First-principles data

PET-MAD-S 1.6 (machine-learned potential) gives Cs4TlF5 (I4) a unit cell volume of 520.0 Å³, a number of formula units Z of 2 and a volume per atom of 26.00 Å³.

PBEsol predicts that ScCu4Cd (F-43m) has a unit cell volume of 335.6 Å³ and a number of formula units Z of 4.

HSE06 predicts that α-chromium(III) oxide has a unit cell volume (hexagonal axes, Z = 6) of 288.3 Å³.

vdW-DF3-opt2 predicts that ordered Cs0.5Rb0.5HI2 (I422) has a unit cell volume of 615.4 Å³, a number of atoms in the cell of 16 and a volume per atom of 38.46 Å³.